{"compound": "Ni2Mn3Ti(PO4)6", "space_group": "#1", "method": "r2SCAN+U", "effective density of states in the valence band at 300 K [per cm³]": 8.8e+20, "separation of the two highest valence bands in the VBM spin channel [eV]": 0.65, "absolute VBM↑–VBM↓ separation [eV]": 0.02}
{"compound": "Mn6CoPt", "space_group": "P4/mmm", "method": "r2SCAN", "ΔE_f [eV/atom]": -0.25}
{"compound": "TlLiZn3O4", "space_group": "#8", "method": "LDA", "remark": "doubtful: it includes the strain energy of another functional's geometry", "ΔE_f [eV/atom]": -1.56}
{"compound": "CaCu3Mn2Ru2O12", "space_group": "C2/m", "method": "r2SCAN+U", "n(O 2p) per atom summed over filled states": 5.0, "oxygen 2p band centre (filled states only, Fermi level at zero) [eV]": -4.32}
{"compound": "SrRh", "space_group": "#194", "method": "r2SCAN", "G-modulus [GPa]": 24.9, "elastic modulus [GPa]": 65.4, "transverse contraction ratio": 0.31, "theoretical density [g cm⁻³]": 5.79, "bulk modulus under hydrostatic loading [GPa]": 55.3, "elastic anisotropy index Aᵁ": 1.5}
{"compound": "delafossite AgRhO2", "method": "r2SCAN", "average second-order on-site IFC of Ag atoms [N/m]": 124, "average second-order on-site IFC of Rh atoms [N/m]": 511, "average second-order on-site IFC of O atoms [N/m]": 250}
{"compound": "Ba3Cu2O4F2", "space_group": "I4/mmm", "method": "r2SCAN", "band-gap shift per unit pressure [meV/GPa]": 3.7, "calculated band-gap deformation potential dE_g/d ln V [eV]": -0.35, "calculated rate of change of the minimum vertical gap with the natural logarithm of volume [eV]": -1.70, "relative change in magnetic moment per unit volumetric strain, (dM/M)/(dV/V)": 0.13, "bulk modulus under hydrostatic loading [GPa]": 93.1}
{"compound": "YZrGa", "space_group": "#139", "method": "r2SCAN", "calculated band gap [eV]": 0.00}
{"compound": "Hf2TlN", "space_group": "#194", "method": "MS1", "average volume per atom [Å³ per atom]": 16.7}
{"compound": "TaMnRuPt", "space_group": "Pmmm", "method": "r2SCAN", "stiffness coefficient c44 [GPa]": 133, "stiffness coefficient c55 [GPa]": 116, "stiffness coefficient c66 [GPa]": 123}
{"compound": "Y3SbAs2", "space_group": "#71", "method": "r2SCAN+rVV10", "average interband ε₂ between 800 and 2500 nm": 7.2}
{"compound": "Th2AlH4", "space_group": "#140", "method": "r2SCAN", "C_abs/V of a small sphere in water (400–700 nm) [μm²/μm³]": 20, "C_abs/V of a small sphere in water (700–1350 nm) [μm²/μm³]": 4.8}
{"compound": "Na2Cu(C5O5)2·6H2O", "space_group": "#2", "method": "HSE06", "calculated smallest direct gap [eV]": 2.75}
{"compound": "ordered CdS0.5Te0.5", "space_group": "#156", "method": "PET-OMAD-S (machine-learned potential)", "isotropic average of the lattice thermal conductivity tensor at 300 K [W m-1 K-1]": 3.801, "lattice thermal conductivity κ_⊥ (normal to c) at 300 K [W m-1 K-1]": 3.991, "κ_ph ∥ c at 300 K [W m-1 K-1]": 3.422, "κ_l,avg (300 K, no isotope scattering) [W m-1 K-1]": 3.865}
{"compound": "LiLa3Se4", "space_group": "#221", "method": "PBEsol", "bulk modulus [GPa]": 68}
{"compound": "NaAg2AlF6", "space_group": "#225", "system": "under 6 GPa pressure", "method": "PBEsol", "average volume per atom [Å³ per atom]": 11.6}
{"compound": "titanium ditelluride/germanium selenide monolayer junction", "method": "r2SCAN+rVV10", "W_ad (unrelaxed) [J/m²]": 0.331, "monolayer–substrate separation [Å]": 3.413, "contact work function [eV]": 5.008, "vacuum-level shift ΔE_vac upon sheet adsorption [eV]": -0.091}
{"compound": "Nb3Al2C", "space_group": "P4132", "method": "r2SCAN", "ħω_p (intraband, unscreened) [eV]": 2.10, "lowest bulk plasmon energy [eV]": 19.12, "solar absorptance of an opaque sample [%]": 44, "luminous transmittance T_lum for a 10 nm thin film [%]": 20, "average interband ε₂ between 800 and 2500 nm": 36}
{"compound": "K2ZrRuO6", "space_group": "Amm2", "method": "PBEsol+DMFT", "largest long-lived d-shell local moment in the paramagnetic state [μ_B]": 0.418, "largest instantaneous d-shell magnetic moment [μ_B]": 1.716, "quasiparticle mass enhancement": 1.438}
{"compound": "BaMn2Ti2O7", "space_group": "Imm2", "method": "r2SCAN+U", "n(O 2p) per atom summed over filled states": 5.1, "centroid of the occupied O 2p PDOS (E_VBM = 0) [eV]": -3.59}
{"compound": "AgInSeS", "space_group": "#9", "system": "S vacancy defect (Vac_S), under the most favorable growth conditions for the defect", "method": "r2SCAN+rVV10 with HSE06 band edges", "defect formation energy E^f for a mid-gap Fermi level [eV]": 1.46}
{"compound": "La2IrS", "space_group": "#166", "method": "r2SCAN+rVV10", "stiffness coefficient c11 [GPa]": 132, "stiffness coefficient c12 [GPa]": 52.3, "stiffness coefficient c13 [GPa]": 60.2, "stiffness coefficient c33 [GPa]": 127, "stiffness coefficient c44 [GPa]": 38.8, "stiffness coefficient c14 [GPa]": 13.3}
{"compound": "P42/mnm manganese(II) fluoride (101)/P42/mnm nickel fluoride (100) interface", "method": "r2SCAN+rVV10", "work per unit area to separate the interface into two free surfaces [J/m²]": 1.57, "closest atomic contact across the interface [Å]": 2.00, "interface dipole potential step ΔV [eV]": -1.28}
{"compound": "Hf4Mn7Ge6", "space_group": "Im-3m", "method": "r2SCAN", "average volume per atom [Å³ per atom]": 15.5}